DFT results

Calculations on tetragonal ZnGaBS$_{4}$ [No. 82] with HSE yield a unit-cell volume of 264.5 Å³ and a number of atoms in the cell of 14.
With rev-vdW-DF2, we obtain for SrGeS2 [Pmc21] a unit-cell volume of 185.2 Å³ and a number of formula units Z of 2.
Calculations on orthorhombic Co$_{6}$PtNi [No. 25] with r²SCAN yield a volume of the conventional unit cell (Z = 1) of 91.17 Å³.
With vdW-DF, we obtain for TiPdZn2 [F-43m] a volume of the conventional unit cell of 247.0 Å³ and a number of formula units Z of 4.
With r²SCAN, we obtain for hexagonal Nb$_{2}$CPb [No. 194] a unit-cell volume (Z = 2) of 132.4 Å³ and a volume per atom of 16.55 Å³.
Calculations on tetragonal BaCaZr$_{2}$O$_{6}$ [No. 123] with rigid-ion Morse (force field) yield a unit-cell volume of 143.9 Å³ and a number of formula units Z of 1.
With LDA, we obtain for tetragonal Pb$_{3}$ZnO$_{4}$ [No. 123] a unit-cell volume of 128.9 Å³, a number of formula units Z of 1 and a volume per atom of 16.12 Å³.
Calculations on chalcopyrite magnesium silicon nitride with GGA-PBEsol yield a volume of the unit cell of 169.8 Å³ and a number of formula units Z of 4.
Calculations on rhombohedral KPF$_{6}$ (potassium hexafluorophosphate) [No. 148] with HSE yield a conventional cell volume (hexagonal axes, Z = 3) of 400.3 Å³ and a volume per atom of 16.68 Å³.
With GGA-PBE, we obtain for trigonal LaScAl$_{2}$O$_{6}$ [No. 164] a unit-cell volume of 121.2 Å³ and a number of atoms in the cell of 10.
With rev-vdW-DF2, we obtain for triclinic Se$_{3}$S$_{5}$ [No. 1] a volume of the conventional unit cell (8 atoms) of 206.1 Å³ and a volume per atom of 25.77 Å³.
Calculations on Ag5Cl4Br [I4/mmm] with PET-OMat-S (machine-learned potential) yield a conventional cell volume of 452.5 Å³, a number of atoms in the cell of 20 and a volume per atom of 22.62 Å³.
With PET-OMat-S (machine-learned potential), we obtain for scheelite lutetium niobate [No. 88] a unit-cell volume (Z = 4) of 291.6 Å³.
With PBE+D3, we obtain for triclinic BaPd(IO$_{3}$)$_{4}$ [No. 1] a cell volume (18 atoms) of 299.7 Å³.
With GGA-PBEsol, we obtain for tetragonal Li$_{2}$InAlS$_{4}$ [No. 82] a cell volume V of 335.0 Å³, a number of atoms in the cell of 16 and a volume per atom of 20.94 Å³.
Calculations on wurtzite InN [P63mc] with GFN1-xTB (tight binding) yield a cell volume V of 69.66 Å³ and a number of atoms in the cell of 4.